Crystal	Symmetry	Functional	Result
Y2Te3	C2/m	r2SCAN+rVV10	mean Bader charge (Y) 1.86 e; mean Bader charge (Te) -1.24 e
Nb7La8O22	Ccc2	DFT (r2SCAN)	mean Bader charge (La) 2.06 e; mean Bader charge (Nb) 1.81 e; mean Bader charge (O) -1.32 e